Q: What does r²SCAN give for Y₂RuSi [P2₁/m, monoclinic]?
A: The unscreened plasma frequency is 2.72 eV, the root mean square (RMS) electron velocity on the Fermi surface is 3.35 ×10⁵ m/s, the resistivity–mean free path product (ρλ) is 23.5 ×10⁻¹⁶ Ω m², the minimum plasma frequency is 2.00 eV, the highest plasma frequency ωp in any direction is 3.45 eV and the resistivity × MFP along the best axis is 15.8 ×10⁻¹⁶ Ω m².

Q: What does r²SCAN give for Sr₂ZrRh₄Sb₃ [P-4m2, tetragonal]?
A: The unscreened plasma frequency is 2.44 eV, the root mean square (RMS) electron velocity on the Fermi surface is 3.16 ×10⁵ m/s, the resistivity–mean free path product (ρλ) is 28.7 ×10⁻¹⁶ Ω m², the minimum plasma frequency is 2.13 eV, the highest plasma frequency ωp in any direction is 2.58 eV and the resistivity × MFP along the best axis is 26.9 ×10⁻¹⁶ Ω m².

Task: estimate the r²SCAN result for La₂PtIn [Cmcm, orthorhombic].
Answer: unscreened plasma frequency 3.19 eV, root mean square (RMS) electron velocity on the Fermi surface 3.77 ×10⁵ m/s, resistivity–mean free path product (ρλ) 20.3 ×10⁻¹⁶ Ω m², minimum plasma frequency 2.53 eV, highest plasma frequency ωp in any direction 3.55 eV and resistivity × MFP along the best axis 16.5 ×10⁻¹⁶ Ω m²

Q: What does r²SCAN give for Y₂Zn₂GeSi [Pmmn, orthorhombic]?
A: The unscreened plasma frequency is 4.14 eV, the root mean square (RMS) electron velocity on the Fermi surface is 5.45 ×10⁵ m/s, the resistivity–mean free path product (ρλ) is 16.4 ×10⁻¹⁶ Ω m², the minimum plasma frequency is 3.57 eV, the highest plasma frequency ωp in any direction is 4.40 eV and the resistivity × MFP along the best axis is 14.3 ×10⁻¹⁶ Ω m².

Q: What does r²SCAN give for Zr₅Ti [P-62m, hexagonal]?
A: The unscreened plasma frequency is 2.63 eV, the root mean square (RMS) electron velocity on the Fermi surface is 3.25 ×10⁵ m/s, the resistivity–mean free path product (ρλ) is 24.9 ×10⁻¹⁶ Ω m², the minimum plasma frequency is 2.41 eV, the highest plasma frequency ωp in any direction is 3.03 eV and the resistivity × MFP along the best axis is 18.2 ×10⁻¹⁶ Ω m².

Q: What does r²SCAN give for YAgGa₃ [I4mm, tetragonal]?
A: The unscreened plasma frequency is 4.20 eV, the root mean square (RMS) electron velocity on the Fermi surface is 9.42 ×10⁵ m/s, the resistivity–mean free path product (ρλ) is 27.1 ×10⁻¹⁶ Ω m², the minimum plasma frequency is 2.41 eV, the highest plasma frequency ωp in any direction is 4.86 eV and the resistivity × MFP along the best axis is 20.6 ×10⁻¹⁶ Ω m².

Q: What does r²SCAN give for IrZnIn₄ [I4/mcm, tetragonal]?
A: The unscreened plasma frequency is 4.16 eV, the root mean square (RMS) electron velocity on the Fermi surface is 5.79 ×10⁵ m/s, the resistivity–mean free path product (ρλ) is 17.5 ×10⁻¹⁶ Ω m², the minimum plasma frequency is 4.00 eV, the highest plasma frequency ωp in any direction is 4.47 eV and the resistivity × MFP along the best axis is 15.0 ×10⁻¹⁶ Ω m².

Task: estimate the r²SCAN result for La₂Mg₄RhAu [Amm2, orthorhombic].
Answer: unscreened plasma frequency 2.93 eV, root mean square (RMS) electron velocity on the Fermi surface 3.90 ×10⁵ m/s, resistivity–mean free path product (ρλ) 23.9 ×10⁻¹⁶ Ω m², minimum plasma frequency 2.10 eV, highest plasma frequency ωp in any direction 3.78 eV and resistivity × MFP along the best axis 15.3 ×10⁻¹⁶ Ω m²

Task: estimate the r²SCAN result for Pt6ZnSn [P4/mmm].
Answer: unscreened plasma frequency 4.21 eV, root mean square (RMS) electron velocity on the Fermi surface 3.76 ×10⁵ m/s, resistivity–mean free path product (ρλ) 11.1 ×10⁻¹⁶ Ω m², minimum plasma frequency 4.19 eV, highest plasma frequency ωp in any direction 4.22 eV and resistivity × MFP along the best axis 11.0 ×10⁻¹⁶ Ω m²

Q: What does r²SCAN give for LaRh6Sn3Si [P-6m2]?
A: The unscreened plasma frequency is 3.03 eV, the root mean square (RMS) electron velocity on the Fermi surface is 3.52 ×10⁵ m/s, the resistivity–mean free path product (ρλ) is 21.9 ×10⁻¹⁶ Ω m², the minimum plasma frequency is 2.97 eV, the highest plasma frequency ωp in any direction is 3.13 eV and the resistivity × MFP along the best axis is 21.8 ×10⁻¹⁶ Ω m².

Q: What does r²SCAN give for SrIr₃Al₂ [P6/mmm, hexagonal]?
A: The unscreened plasma frequency is 5.38 eV, the root mean square (RMS) electron velocity on the Fermi surface is 6.08 ×10⁵ m/s, the resistivity–mean free path product (ρλ) is 12.2 ×10⁻¹⁶ Ω m², the minimum plasma frequency is 3.45 eV, the highest plasma frequency ωp in any direction is 7.95 eV and the resistivity × MFP along the best axis is 6.89 ×10⁻¹⁶ Ω m².

Q: What does r²SCAN give for MgHf₂In₅ [Pbam, orthorhombic]?
A: The unscreened plasma frequency is 4.67 eV, the root mean square (RMS) electron velocity on the Fermi surface is 7.02 ×10⁵ m/s, the resistivity–mean free path product (ρλ) is 17.4 ×10⁻¹⁶ Ω m², the minimum plasma frequency is 4.28 eV, the highest plasma frequency ωp in any direction is 5.01 eV and the resistivity × MFP along the best axis is 16.5 ×10⁻¹⁶ Ω m².